Simulation summary

formula & space group & system & theory & remark & result & observed \\
\hline
TiPdSi & P63mc & - & DFT (r2SCAN) & - & cell volume per atom 15.2 Å³/atom & - \\
diamond cubic Si & - & Er at a substitutional site (Er$_{Si}$) & r²SCAN with HSE06 band edges & - & free-to-bound emission linewidth at 300 K (hole capture in charge state -1) 0.27 eV & - \\
Ba1 Fe1 Ni3 O8 & C2/m, monoclinic & - & r²SCAN+U & - & elastic stiffness constant C$_{46}$ -5.0 GPa & - \\
Ag1 Se1 Sr1 Te2 Y1 & Cmcm, orthorhombic & holes & r²SCAN+SOC & The undoped crystal's own electrons and holes change the coefficient by 10 μV/K or more up to 10¹⁸ per cm³ at 900 K, and the second set's often at heavier doping and lower temperature too. Those values hang on the gap, and on giving electrons and holes the same relaxation time. r2SCAN usually makes a gap too narrow. HSE06 gives these bands a gap of 1.37 eV & (S²σ/τ)_max at T = 300 K 5.0 ×10¹⁰ W/(m K² s); (S²σ/τ)_max at T = 600 K 14 ×10¹⁰ W/(m K² s); (S²σ/τ)_max at T = 900 K 24 ×10¹⁰ W/(m K² s) & - \\
Ba1 Sn2 Sr1 Zn2 & P$\bar{3}$m1, trigonal & (11$\bar{2}$0) facet, film thickness 9.2 Å & optPBE-vdW & - & density of electronic states g(E) within roughly 0.2 eV on either side of the Fermi level 0.214 states/eV per atom & - \\
As2 Cu1 Ga3 Te2 & P$\bar{4}$m2, tetragonal & - & r²SCAN+rVV10 & - & mean Cu on-site force constant 86 N/m; mean Ga on-site force constant 139 N/m; mean As on-site force constant 170 N/m; mean Te on-site force constant 148 N/m & - \\
orthorhombic Sr$_2$Si & - & electrons & r²SCAN+SOC & The undoped crystal's own electrons and holes change the coefficient by 10 μV/K or more up to 10¹⁹ per cm³ at 900 K, and the second set's often at heavier doping and lower temperature too. Those values hang on the gap, and on giving electrons and holes the same relaxation time. r2SCAN usually makes a gap too narrow & maximum power factor divided by relaxation time at 300 K with a Seebeck coefficient magnitude of at least 100 μV/K 2.7 ×10¹⁰ W/(m K² s) & - \\
glassy Hf–Si–N–O (18.2 at.% Hf, 18.2 at.% Si, 18.2 at.% N and 45.5 at.% O) & - & Si on the O site (Si$_{O}$), ⟨…⟩ over sites & hybrid DFT (HSE06) & this method failed its lab check in oxides; a learned potential made the glass & E(2−/−) - E$_{VBM}$ 3.39 eV; E$_{CBM}$ - E(2−/−) 1.00 eV; E(0/2+) - E$_{VBM}$ 2.59 eV; E$_{CBM}$ - E(0/2+) 1.79 eV; E(2−/0) - E$_{VBM}$ 3.50 eV; E$_{CBM}$ - E(2−/0) 0.88 eV & - \\
Pd2 Pt1 Rh4 & R3m, rhombohedral & (0001) facet & DFT (r2SCAN) & on the Pt side of (0001), next to Pt & r2SCAN energy of H$_2$ fragments coadsorbed on neighboring sites -0.51 eV; TS energy for H$_2$ bond scission calculated with the r2SCAN meta-GGA -0.01 eV & - \\
Nb1 Sb2 Si2 Ta1 & P4mm, tetragonal & - & DFT (r2SCAN) & - & average Ta Bader charge 0.97 e; average Nb Bader charge 0.91 e; average Si Bader charge -0.42 e; average Sb Bader charge -0.52 e & - \\
Br6 K1 Na3 Rb2 & C2/m, monoclinic & - & hybrid DFT (HSE06) & - & calculated bandgap 5.41 eV & - \\
Co3Ni2 & P4/mmm & - & DFT (r2SCAN) & - & net magnetization 1.40 μB per atom & Co0.6Ni0.4 (alloy, Fm-3m): saturation moment per atom 1.33 μB \\